{"compound": "C₆H₁₈O₈P₂Zn", "space_group": "C2/c", "method": "r2SCAN+rVV10", "bulk modulus K [GPa]": 17}
{"compound": "ZnHg₂O₃", "space_group": "Cmc2₁", "method": "DFT-r2SCAN", "bulk modulus K [GPa]": 109}